Simulation summary

InHf4S8 (R-3m) was studied in r²SCAN+rVV10, where its energy above hull equals 40 meV/atom, its cohesive energy equals 5.78 eV/atom, its states at Fermi level equals 0.31 per eV per atom, its unenhanced Sommerfeld coefficient equals 9.5 mJ/(mol K²), its density equals 5.46 g/cm³ and its formation energy with spin-orbit coupling equals -1.623 eV/atom.
ScZr3In4 (P4/mmm) was studied in r²SCAN, where its energy above hull equals 0.0 meV/atom, its cohesive energy equals 4.30 eV/atom, its states at Fermi level equals 0.56 per eV per atom, its unenhanced Sommerfeld coefficient equals 10.64 mJ/(mol K²) and its density equals 7.34 g/cm³.
Within r²SCAN+rVV10, RaTeSe2 (Pm) is found to have an energy above hull of 1 meV/atom, a cohesive energy of 3.59 eV/atom, a states at Fermi level of 0.05 per eV per atom, an unenhanced Sommerfeld coefficient of 0.52 mJ/(mol K²), a density of 6.45 g/cm³ and a formation energy with spin-orbit coupling of -1.192 eV/atom.
Heusler LiAg2Sn (Fm-3m) was studied in r²SCAN, where its energy above hull equals 10 meV/atom, its cohesive energy equals 2.84 eV/atom, its states at Fermi level equals 0.23 per eV per atom, its unenhanced Sommerfeld coefficient equals 2.12 mJ/(mol K²), its density equals 7.82 g/cm³ and its formation energy with spin-orbit coupling equals -0.192 eV/atom.
Within r²SCAN, Ru2TiGe (P4/mmm) is found to have an energy above hull of 85 meV/atom, a cohesive energy of 5.97 eV/atom, a states at Fermi level of 0.04 per eV per atom, an unenhanced Sommerfeld coefficient of 0.40 mJ/(mol K²) and a density of 9.71 g/cm³.
Within r²SCAN, La2Ge3 (Immm) is found to have an energy above hull of 65 meV/atom, a cohesive energy of 4.71 eV/atom, a states at Fermi level of 0.32 per eV per atom, an unenhanced Sommerfeld coefficient of 3.75 mJ/(mol K²) and a density of 6.54 g/cm³.
Within r²SCAN, Au2GaAl3 (P-4m2) is found to have an energy above hull of 5 meV/atom, a cohesive energy of 3.82 eV/atom, a states at Fermi level of 0.28 per eV per atom, an unenhanced Sommerfeld coefficient of 4.02 mJ/(mol K²), a density of 8.30 g/cm³ and a formation energy with spin-orbit coupling of -0.457 eV/atom.
Within r²SCAN, MgPd12Bi3 (P4/mmm) is found to have an energy above hull of 3 meV/atom, a cohesive energy of 3.92 eV/atom, a states at Fermi level of 0.25 per eV per atom, an unenhanced Sommerfeld coefficient of 9.4 mJ/(mol K²), a density of 11.97 g/cm³ and a formation energy with spin-orbit coupling of -0.265 eV/atom.
Within r²SCAN, Hf4GaP (P4/mcc) is found to have an energy above hull of 30 meV/atom, a cohesive energy of 6.07 eV/atom, a states at Fermi level of 0.36 per eV per atom, an unenhanced Sommerfeld coefficient of 5.10 mJ/(mol K²), a density of 12.16 g/cm³ and a formation energy with spin-orbit coupling of -0.791 eV/atom.
Within r²SCAN, SrCu4Si2 (I4/mcm) is found to have an energy above hull of 48 meV/atom, a cohesive energy of 4.05 eV/atom, a states at Fermi level of 0.29 per eV per atom, an unenhanced Sommerfeld coefficient of 4.76 mJ/(mol K²) and a density of 6.18 g/cm³.
Rb2Tl2Cl5 (Ima2) was studied in r²SCAN+rVV10, where its energy above hull equals 98 meV/atom, its cohesive energy equals 3.01 eV/atom, its states at Fermi level equals 0.11 per eV per atom, its unenhanced Sommerfeld coefficient equals 2.43 mJ/(mol K²), its density equals 3.95 g/cm³ and its formation energy with spin-orbit coupling equals -1.543 eV/atom.
Within r²SCAN, Cs3GaF7 (P4/mbm) is found to have an energy above hull of 58 meV/atom, a cohesive energy of 3.73 eV/atom, a states at Fermi level of 0.88 per eV per atom, an unenhanced Sommerfeld coefficient of 22.8 mJ/(mol K²) and a density of 4.59 g/cm³.
La2CoZnBi (P4/mmm) was studied in r²SCAN+rVV10, where its energy above hull equals 123 meV/atom, its cohesive energy equals 4.07 eV/atom, its states at Fermi level equals 0.33 per eV per atom, its unenhanced Sommerfeld coefficient equals 3.85 mJ/(mol K²), its density equals 7.97 g/cm³ and its formation energy with spin-orbit coupling equals -0.527 eV/atom.
YNiRuGa2 (I-4m2) was studied in r²SCAN, where its energy above hull equals 23 meV/atom, its cohesive energy equals 4.70 eV/atom, its states at Fermi level equals 0.52 per eV per atom, its unenhanced Sommerfeld coefficient equals 6.15 mJ/(mol K²) and its density equals 7.60 g/cm³.
Within r²SCAN, RhPdPt2 (P4/mmm) is found to have an energy above hull of 34 meV/atom, a cohesive energy of 5.23 eV/atom, a states at Fermi level of 1.35 per eV per atom, an unenhanced Sommerfeld coefficient of 12.76 mJ/(mol K²), a density of 16.75 g/cm³ and a formation energy with spin-orbit coupling of -0.007 eV/atom.
Within r²SCAN, ScAu4Zn3 (P4/mmm) is found to have an energy above hull of 50 meV/atom, a cohesive energy of 3.18 eV/atom, a states at Fermi level of 0.33 per eV per atom, an unenhanced Sommerfeld coefficient of 6.16 mJ/(mol K²), a density of 12.89 g/cm³ and a formation energy with spin-orbit coupling of -0.420 eV/atom.
Sn3Sb2Se (P2_1/c) was studied in r²SCAN+rVV10, where its energy above hull equals 35 meV/atom, its cohesive energy equals 3.25 eV/atom, its states at Fermi level equals 0.44 per eV per atom, its unenhanced Sommerfeld coefficient equals 6.18 mJ/(mol K²), its density equals 6.71 g/cm³ and its formation energy with spin-orbit coupling equals -0.130 eV/atom.
Within r²SCAN, Mn2Co (Imma) is found to have an energy above hull of 120 meV/atom, a cohesive energy of 3.83 eV/atom, a states at Fermi level of 0.49 per eV per atom, an unenhanced Sommerfeld coefficient of 3.45 mJ/(mol K²) and a density of 7.43 g/cm³.
Within r²SCAN, FePt2Cu (Pmmm) is found to have an energy above hull of 16 meV/atom, a cohesive energy of 5.29 eV/atom, a states at Fermi level of 0.46 per eV per atom, an unenhanced Sommerfeld coefficient of 4.36 mJ/(mol K²), a density of 15.45 g/cm³ and a formation energy with spin-orbit coupling of -0.293 eV/atom. When FePt2Cu (tulameenite, P4/mmm) is measured, the density is 15.6 g/cm³ (calculated from lattice constants, X-ray cell).
Within r²SCAN, Ba3Ag3Au2 (Cmcm) is found to have an energy above hull of 16 meV/atom, a cohesive energy of 3.20 eV/atom, a states at Fermi level of 0.45 per eV per atom, an unenhanced Sommerfeld coefficient of 8.48 mJ/(mol K²), a density of 7.57 g/cm³ and a formation energy with spin-orbit coupling of -0.504 eV/atom.
Co2NiPt (I-4m2) was studied in r²SCAN, where its energy above hull equals 31 meV/atom, its cohesive energy equals 5.03 eV/atom, its states at Fermi level equals 0.69 per eV per atom, its unenhanced Sommerfeld coefficient equals 6.52 mJ/(mol K²), its density equals 12.82 g/cm³ and its formation energy with spin-orbit coupling equals -0.083 eV/atom.
Within r²SCAN, Cs2NaCaF6 (Fm-3m) is found to have an energy above hull of 75 meV/atom, a cohesive energy of 3.98 eV/atom, a states at Fermi level of 1.39 per eV per atom, an unenhanced Sommerfeld coefficient of 32.7 mJ/(mol K²) and a density of 4.00 g/cm³.
La2Pt4SbAs3 (P-4m2) was studied in r²SCAN, where its energy above hull equals 116 meV/atom, its cohesive energy equals 5.15 eV/atom, its states at Fermi level equals 0.29 per eV per atom, its unenhanced Sommerfeld coefficient equals 6.7 mJ/(mol K²), its density equals 11.28 g/cm³ and its formation energy with spin-orbit coupling equals -0.950 eV/atom.
Within r²SCAN, ScTaFe2 (P4/mmm) is found to have an energy above hull of 103 meV/atom, a cohesive energy of 5.35 eV/atom, a states at Fermi level of 0.30 per eV per atom, an unenhanced Sommerfeld coefficient of 2.80 mJ/(mol K²), a density of 9.58 g/cm³ and a formation energy with spin-orbit coupling of -0.030 eV/atom.